First-principles data

1. K3CoV2O8 [C2/m]: PBE+U volume of the conventional unit cell (Z = 2) 429.2 Å³
2. AgZr2Sn [I4/mmm]: PBEsol cell volume V 161.6 Å³, number of formula units Z 2, volume per atom 20.19 Å³
3. InGaTe2 [C2/m]: MACE-MPA-0 (machine-learned potential) unit-cell volume 227.1 Å³, number of formula units Z 2, volume per atom 28.39 Å³
4. ZrTi3Sb2 [P4/mmm]: r2SCAN unit cell volume 238.6 Å³, number of formula units Z 2, volume per atom 19.88 Å³
5. Cs2LiScCl6 [R-3m]: MACE-MPA-0 (machine-learned potential) cell volume (hexagonal axes) 1746 Å³, number of formula units Z 6
6. LuCo3B2 [P6/mmm]: vdW-DF-cx unit cell volume (Z = 1) 62.28 Å³
7. Tl3SrZn2F9 [P-3m1]: r2SCAN unit-cell volume (Z = 1) 240.8 Å³
8. CaNiCuSi2 [I-4m2]: MACE-MPA-0 (machine-learned potential) unit-cell volume (10 atoms) 159.4 Å³, volume per atom 15.94 Å³
9. MgCu2TiTe4 [Pmm2]: PBEsol unit cell volume 224.7 Å³, number of atoms in the cell 8, volume per atom 28.09 Å³
10. FeCoPtNi [Pmmm]: PET-OMat-S (machine-learned potential) unit-cell volume (Z = 1) 49.57 Å³
11. NbFe6Ge4Si2 [P6/mmm]: PET-OMat-S (machine-learned potential) unit cell volume (13 atoms) 168.0 Å³, volume per atom 12.92 Å³
12. Ti2TaAu2C2 [R-3m]: r2SCAN cell volume (hexagonal axes, 21 atoms) 288.3 Å³
13. CoRuAl2 [P4/mmm]: r2SCAN unit cell volume (Z = 1) 49.84 Å³
14. Li9Fe5F20 [C2]: r2SCAN+U volume of the conventional unit cell (Z = 4) 1499 Å³
15. K2CdH2Br2 [P4/mmm]: PBE+D3(BJ) unit cell volume 173.2 Å³, number of formula units Z 1, volume per atom 24.74 Å³
16. LaSb2O4I [P4/mmm]: HSE06 conventional cell volume 145.5 Å³, number of atoms in the cell 8